AM05 gives CaZnPI [No. 160] a unit cell volume (hexagonal axes) of 332.9 Å³ and a number of atoms in the cell of 12.

r2SCAN+SOC predicts that Zr₈Rh [No. 139] has a volume of the conventional unit cell (18 atoms) of 388.8 Å³.

rVV10 predicts that NbMoS₃Se [No. 156] has a volume of the conventional unit cell (Z = 1) of 119.7 Å³.

PET-OMat-S (machine-learned potential) gives KH2N [Cm] a volume of the conventional unit cell of 115.0 Å³ and a number of formula units Z of 2.

r2SCAN predicts that Mn₄Rh₂AlGe [No. 107] has a cell volume (Z = 2) of 224.6 Å³ and a volume per atom of 14.04 Å³.

PBEsol gives Ag₃Co₅ [No. 25] a unit cell volume of 103.1 Å³ and a number of formula units Z of 1.

SG4 predicts that Zr₅TiSi₄ [No. 83] has a volume of the unit cell of 177.5 Å³ and a number of atoms in the cell of 10.

PBEsol predicts that SnC₂O₆ [No. 5] has a conventional cell volume of 177.9 Å³ and a number of formula units Z of 2.

PBEsol gives KAt (potassium astatide) [No. 225] a unit cell volume of 370.9 Å³ and a number of atoms in the cell of 8.

r2SCAN predicts that CuAlGeS₄ [No. 74] has a volume of the unit cell of 492.0 Å³ and a number of formula units Z of 4.

SevenNet-l3i5 (machine-learned potential) gives LaS [Immm] a unit cell volume of 101.6 Å³ and a number of atoms in the cell of 4.

PBE predicts that AuScO2 [R-3m] has a unit-cell volume (hexagonal axes) of 170.2 Å³, a number of atoms in the cell of 12 and a volume per atom of 14.18 Å³.

PBEsol predicts that ScTi₅NbN₇ [No. 166] has a cell volume (hexagonal axes) of 812.3 Å³ and a number of atoms in the cell of 84.

PBE gives Ba₂PtAuAs₂ [No. 187] a unit cell volume (6 atoms) of 163.9 Å³.

r2SCAN predicts that Tl₂ZrSe₃ [No. 11] has a unit-cell volume of 346.2 Å³ and a number of formula units Z of 2.

PBEsol gives LuZn₂In [No. 225] a conventional cell volume of 298.6 Å³ and a number of formula units Z of 4.